DFT results

| Compound | Symmetry | System | Method | Result |
|---|---|---|---|---|
| CdIn2SnAs4 | I-42m | - | PET-OMAD-S (machine-learned potential) | c44 34.56 GPa; polycrystalline Poisson's ratio ν (Hill average) 0.294; longitudinal sound velocity vl (polycrystalline) 3.968 km s⁻¹; transverse acoustic velocity vT in polycrystalline form 2.143 km s⁻¹; θD from elastic constants 234.0 K |
| monoclinic Gd1 Ge1 K1 S4 | P21, #4 | (10-4) facet, top layer K (out of K2Gd2), then S, half a layer of K2Gd2, Ge, 3 S, S, 3 S, Ge, KGd2 (out of K2Gd2) and Ge, from the bulk band edges | r2SCAN+rVV10 | surface ionization energy 4.25 eV |
| tetragonal Cd1 Se2 Sn1 | P4/mmm, #123 | - | SevenNet-0 (machine-learned potential) | E_form -0.46 eV atom⁻¹ |
| CdInSbTe | R3m | Pr on Cd's site, in the growth that favours it most | r2SCAN+rVV10 with HSE06 band edges | E_form (EF at midgap) 1.50 eV |
| orthorhombic Co5 Ga1 Ti6 | Immm, #71 | - | r2SCAN meta-GGA | E_form -0.40 eV atom⁻¹ |
| orthorhombic Ag1 Cu1 Pd1 | Cmcm, #63 | - | r2SCAN meta-GGA | C44 58.5 GPa; C55 48.5 GPa; C66 20.4 GPa |
| rhombohedral Cu1 S3 Sb1 | R-3, #148 | - | r2SCAN+rVV10 | ρ 4.52 g/cm³; energy above the convex hull of competing phases 38 meV per atom; cohesive energy 3.48 eV atom⁻¹ |
| ScCrO3 | Pnma | at 600 K | r2SCAN+U | median free path of the heat carriers 7.1 nm; median group velocity of heat-carrying phonons 4.0 km s⁻¹; median τ of heat-carrying phonons 1.4 ps |